DFT results

When Al2 Rh3 Zn1 (P4/mmm, No. 123) is calculated with DFT (r2SCAN), the ħω_p is 4.98 eV, the rms electron group velocity at E$_F$ is 7.74 ×10⁵ m/s, the figure of merit ρ$_{0λ}$ is 16.8 ×10⁻¹⁶ Ω m², the minimum plasma frequency is 4.29 eV, the ω$_p$,max is 5.30 eV and the resistivity scaling figure of merit ρλ for the best axis is 14.9 ×10⁻¹⁶ Ω m². We ran r²SCAN shifted to the HSE06 gap on As1 O4 Ta1 (P$\bar{1}$, No. 2) and found that its n(589 nm) nearly ⊥ ab is 2.10, its n (λ = 589 nm, E at 46° to a) is 2.16 and its refractive index at 589 nm in a direction 42° from the b axis is 2.23. We ran r²SCAN+rVV10 on Ag2 Cl8 Rb1 Th1 (P$\bar{1}$, No. 2) and found that its energy above the convex hull is 105 meV atom⁻¹, its crystal binding energy relative to isolated atoms is 3.66 eV/atom, its calculated density is 3.95 g cm⁻³ and its ΔE$_f$ with SOC is -1.656 eV/atom. We ran DFT (r2SCAN) on Ag1 Cu7 (Fmmm, No. 69) and found that its ħω_p is 8.67 eV, its rms electron group velocity at E$_F$ is 11.2 ×10⁵ m/s, its figure of merit ρ$_{0λ}$ is 7.46 ×10⁻¹⁶ Ω m², its minimum plasma frequency is 8.39 eV, its ω$_p$,max is 8.85 eV and its resistivity scaling figure of merit ρλ for the best axis is 7.14 ×10⁻¹⁶ Ω m².